| formula | space group | system | functional | remark | result |
|---|---|---|---|---|---|
| InSr2N | No. 63 | - | r2SCAN+rVV10 | - | ε_2 at 0.5 eV excluding the intraband (Drude) term 52; ε_2 at 0.75 eV excluding the intraband (Drude) term 17; ε_2 at 1 eV excluding the intraband (Drude) term 7.7; ε_2 at 1.25 eV excluding the intraband (Drude) term 6.5; ε_2 at 1.5 eV excluding the intraband (Drude) term 6.3; ε_2 at 2 eV excluding the intraband (Drude) term 10 |
| NbS2 (niobium(IV) sulfide) | No. 187 | - | r2SCAN+rVV10 | - | Drude plasma frequency 1.70 eV; RMS Fermi velocity 2.00 ×10⁵ m/s; ρ_0λ product 45.9 ×10⁻¹⁶ Ω m²; ω_p,min 1.11 eV; maximum Drude plasma frequency 1.93 eV; resistivity–mean free path product along the best axis 34.9 ×10⁻¹⁶ Ω m² |
| IrCr4Mo | No. 216 | - | DFT (r2SCAN) | - | net magnetization 0.00 μB/atom |
| C16H8Br2As2O2 | No. 14 | - | rVV10 | doubtful: the cells may differ in a second way, such as a distortion that only some of them made, so their differences needn't come from the stated change | ΔE_f -0.08 eV per atom |
| cubic BP(110) covered by cubic BaSnO3(110) | - | - | r2SCAN+rVV10 | - | separation work 2.32 J/m2; shortest interfacial contact distance 1.44 angstrom; interface dipole Δ -1.46 eV |
| Pd3Ru3V2 | No. 47 | - | DFT (r2SCAN) | - | Drude plasma frequency 4.62 eV; RMS Fermi velocity 4.15 ×10⁵ m/s; ρ_0λ product 10.6 ×10⁻¹⁶ Ω m²; ω_p,min 3.63 eV; maximum Drude plasma frequency 5.41 eV; resistivity–mean free path product along the best axis 8.05 ×10⁻¹⁶ Ω m² |
| Na2NiV2O4F6·2H2O | No. 14 | - | r2SCAN+U | - | single-crystal elastic constant C11 119 GPa; single-crystal elastic constant C12 42.5 GPa; single-crystal elastic constant C13 23.9 GPa; single-crystal elastic constant C22 82.1 GPa; single-crystal elastic constant C23 32.0 GPa; single-crystal elastic constant C33 71.8 GPa |
| GaHf4N2 | No. 63 | - | DFT (r2SCAN) | - | real part of the dielectric function at 633 nm 0.17; imaginary relative permittivity (2nk) at 633 nm 18 |
| K2MoOCl5 (potassium pentachlorooxomolybdate(V)) | No. 107 | - | DFT (PBEsol) | doubtful | average electron effective mass 1.62 m_0 |
| Ca2N2Br | No. 15 | - | DFT (r2SCAN) | - | ΔE_f -1.27 eV per atom |
| LaRu2Sn2 | I4/mmm | - | DFT (r2SCAN) | - | 5d-projected local density of states at the Fermi level per eV per lanthanum atom 0.56; 4f-projected local density of states at the Fermi level per eV per lanthanum atom 0.064; 4d-projected local density of states at the Fermi level per eV per ruthenium atom 0.55; 5s-projected local density of states at the Fermi level per eV per tin atom 0.034; 5p-projected local density of states at the Fermi level per eV per tin atom 0.19 |
| delafossite copper scandium oxide | No. 166 | temperature: 300 | Boltzmann equation in r2SCAN+U | - | average κ_lat (r2SCAN+U, 300 K) 24.5 W m-1 K-1; r2SCAN+U BTE phonon thermal conductivity κ_ph in the direction of poorest heat conduction at room temperature 20.63 W m-1 K-1; lattice thermal conductivity anisotropy κ_max/κ_min at room temperature (r2SCAN+U, BTE) 1.57; mean phonon Γ/ω at room temperature (r2SCAN+U BTE) 1.60 %; coherence fraction κ_C/κ_L at room temperature (r2SCAN+U, BTE) 0.62 % |